First-principles data

DFT-r2SCAN run on cubic nickel antimonide sulfide in P213 finished: electric field gradient (EFG) Vzz at nickel nuclei = -0.14 ×10²¹ V/m², Ni quadrupolar asymmetry parameter ηQ = 0.00, absolute value of the nuclear quadrupole coupling constant of nickel = 0.553 MHz, highest ν_NQR(Ni) = 0.277 MHz, electric field gradient (EFG) Vzz at antimony nuclei = 31.5 ×10²¹ V/m², Sb quadrupolar asymmetry parameter ηQ = 0.00
r²SCAN+rVV10 run on NaTl3Ga2I6 in C2/m finished: volume per atom = 37.8 Å3/atom
r²SCAN+U run on orthorhombic LiScPu2O8 in Cmmm finished: E above hull = 124 meV per atom, density = 7.32 g/cm^3
r²SCAN+rVV10 run on rhombohedral MnC2O6 in R-3, 2D form, 1 monolayer finished: cleavage energy Ecl = 0.28 J/m^2
WC run on cubic trisodium arsenide in Pm-3m finished: lowest zone-center optical phonon frequency (negative if imaginary) = 65.90 1/cm
DFT-HSE06 run on Rb2BiF6 in P21/c finished: maximum absolute local magnetic moment on Bi (atomic-sphere integration) = 0.15 Bohr magnetons, maximum absolute local magnetic moment on F (atomic-sphere integration) = 0.13 Bohr magnetons
rev-vdW-DF2 run on hexagonal Ga2AlN2P in P63mc, [1-100] axis strained uniaxially by -3% finished: density of states within about 0.4 eV of the Fermi energy = 0.070 states/eV per atom, strain energy = 6.219 meV per atom, uniaxial tensile stress (negative in compression) = -4.929 GPa
DFT-HSE06 run on rhombohedral SrRu3O12 in R3c finished: maximum absolute local magnetic moment on Ru (atomic-sphere integration) = 0.26 Bohr magnetons